Simulation summary

La2Ni4Ga3Ge [P-4m2] by r2SCAN → states at the Fermi level 0.66 per eV per atom
In2MgO6Ti [R3, No. 146] by r2SCAN → electron Frohlich coupling 1.50, electron polaron binding 119 meV, electron polaron mass 0.62 m_e, mean longitudinal polar phonon 77 meV
CsSe3Ta [P6_3mc, No. 186] by r2SCAN+rVV10 → field gradient Vzz (Cs) 3.47 ×10²¹ V/m², field gradient's asymmetry (Cs) 0.00, quadrupole coupling size (Cs) 0.288 MHz, highest NQR line (Cs) 0.062 MHz, field gradient Vzz (Ta) -6.95 ×10²¹ V/m², field gradient's asymmetry (Ta) 0.00
In3O2Y6 [I4/mmm, No. 139] by MACE-MPA-0 (machine-learned potential) → shear modulus (Hill average) 29.73 GPa, Young's modulus (Hill average) 75.92 GPa, elastic constant C11 91.22 GPa, elastic constant C12 46.78 GPa, elastic constant C13 31.60 GPa, elastic constant C33 107.7 GPa
Ni2PtZr [Cmcm, No. 63] by r2SCAN → reflectance (450 nm) 59 %, reflectance (550 nm) 60 %, reflectance (633 nm) 60 %, reflectance (650 nm) 60 %
AuBa3Bi3 [Imm2, No. 44] by r2SCAN+rVV10 → plasma frequency 0.82 eV, rms Fermi velocity 3.17 ×10⁵ m/s, resistivity times mean free path 278 ×10⁻¹⁶ Ω m², lowest plasma frequency 0.46 eV, highest plasma frequency 1.10 eV, resistivity times mean free path along best axis 163 ×10⁻¹⁶ Ω m²
Rh4Sb4SeS3 [R3] by r2SCAN → volume 19.0 Å³ per atom
barium zinc oxysulfide [P6_3mc, No. 186] by HSE06+BSE → refractive index at 589 nm with excitons 2.397
lithium zinc germanate [Pc, No. 7] by r2SCAN (remark: signs depend on the cell's orientation) → piezoelectric stress coefficient (e31) 0.02 C/m², piezoelectric stress coefficient (e32) -0.04 C/m², piezoelectric stress coefficient (e33) -0.01 C/m², piezoelectric stress coefficient (e35) 0.30 C/m²
Hf3SnO8 [P2], (010) surface by r2SCAN+rVV10 → surface energy 1.69 J/m²
CsS3TmZn [Cmcm, No. 63] by r2SCAN+rVV10 → electron density of states mass 0.84 m_e, effective density of conduction states at 300 K 1.9e+19 per cm³, distance to the next conduction band 0.30 eV, hole mass 0.87 m_e, hole density of states mass 1.5 m_e, effective density of valence states at 300 K 4.8e+19 per cm³
Ba4N4Ti [P-1, No. 2], N_i center, host decomposition products as atomic reservoirs by r2SCAN with HSE06 band edges → formation energy with Fermi level at valence band top (charge +1) 0.17 eV, formation energy with Fermi level at valence band top (charge 0) 0.72 eV, formation energy with Fermi level at valence band top (charge -1) 1.68 eV, formation energy with Fermi level at valence band top (charge -2) 4.23 eV, formation energy with Fermi level at valence band top (charge -3) 5.23 eV
a-In–Ga–Zn–O (14.3 at.% In, 14.3 at.% Ga, 14.3 at.% Zn and 57.1 at.% O), W$_\text{In}$ defect, site-averaged value, E$_F$ = E$_v$, elemental references A2-type (bcc) W and tetragonal-phase In by r2SCAN (remark: the same calculation in HSE06 failed its lab check; a learned potential made the glass) → formation energy (charge +3) -5.02 eV, formation energy (charge +2) -3.28 eV
GeTi4S7Se3 [P3m1] by SOGGA → density of states within about 0.4 eV of the Fermi level 0.277 states/eV per atom
Zn2PN3(100)/cubic C(110) stack by r2SCAN+rVV10 with HSE06 band edges → valence offset (film less substrate) 0.318 eV, conduction offset (film less substrate) -0.775 eV
CuAu-I ordered As2GaIn [P-4m2, No. 115], Si_Ga-H_i complex, alloy with ordered site occupancy by HSE06 → binding energy (positive if they attract) (Si_Ga(+1) + H_i(+1) + 2 e⁻ → Si_Ga–H_i(0)) 0.50 eV
WC(10-10)/NaO(10-10) junction by r2SCAN+rVV10 (remark: this method failed a lab check: work of separation) → work of separation 1.13 J/m²
CdCl2-type nickel dioxide, absolute temperature 600 K by r2SCAN+U+rVV10 → median speed (heat carriers along the best direction) 4.6 km/s, median lifetime (heat carriers along the best direction) 12 ps
Ba7In2P [C2/c, No. 15] by r2SCAN → formation energy -0.51 eV per atom
GeHF5 [Cc] by r2SCAN+rVV10 → hole mass (at 5° from c) 5.8 m_e
Br6SrTh [Pmma, No. 51], p-type transport by HSE06+SOC → Seebeck coefficient at 900 K (doping 1e+18 per cm³) 714 μV/K, Seebeck coefficient at 900 K (doping 1e+19 per cm³) 516 μV/K, Seebeck coefficient at 900 K (doping 1e+20 per cm³) 321 μV/K, Seebeck coefficient at 900 K (doping 1e+21 per cm³) 141 μV/K
NbP(101)/AlNbO4(110) junction by r2SCAN+rVV10 (remark: this method failed a lab check: work of separation) → work of separation 1.57 J/m²
AlGa3N4 [Cm, No. 8] by r2SCAN → net magnetic moment 0.00 μB per atom
(C6H8N4)I2 [C2/m, No. 12] by r2SCAN+rVV10 → field gradient Vzz (N) 7.12 ×10²¹ V/m², field gradient's asymmetry (N) 0.83, quadrupole coupling size (N) 3.52 MHz, highest NQR line (N) 3.37 MHz, field gradient Vzz (I) 4.10 ×10²¹ V/m², field gradient's asymmetry (I) 0.28
LaAg3Au [P21/m] by r2SCAN → plasma frequency 3.94 eV, rms Fermi velocity 4.78 ×10⁵ m/s, resistivity times mean free path 16.8 ×10⁻¹⁶ Ω m², lowest plasma frequency 3.36 eV, highest plasma frequency 4.56 eV, resistivity times mean free path along best axis 13.7 ×10⁻¹⁶ Ω m²
CrLi3NaO6Sb [C2, No. 5] by r2SCAN+U → energy above hull 9 meV/atom, density 4.44 g/cm³, formation energy with spin-orbit coupling -2.156 eV/atom
La5Ti5O17 [Pnnm] by r2SCAN+U → net magnetic moment 0.04 μB per atom
α-calcium zinc phosphate by r2SCAN (remark: without LO-TO splitting) → highest zone-center phonon frequency 1161 cm⁻¹
scandium monoselenide [P6_3/mmc, No. 194] by r2SCAN → states at the Fermi level per eV per atom of its element (Sc 3d) 1.02, states at the Fermi level per eV per atom of its element (Se 4p) 0.036
Pt2Si4Y3 [C2/m, No. 12] by r2SCAN → electrons per atom (filled shells, Y 4d) 2.0, band centre from the Fermi level (filled shells, Y 4d) -2.65 eV, electrons per atom (filled shells, Pt 5d) 9.0, band centre from the Fermi level (filled shells, Pt 5d) -4.05 eV, electrons per atom (filled shells, Si 3p) 3.0, band centre from the Fermi level (filled shells, Si 3p) -3.36 eV
Ba4CoO30Ta10 [Imm2, No. 44] by r2SCAN+U → site moments (Co) 2.63 μB
NiO3Ra [P4mm, No. 99] by r2SCAN → volume 13.4 Å³ per atom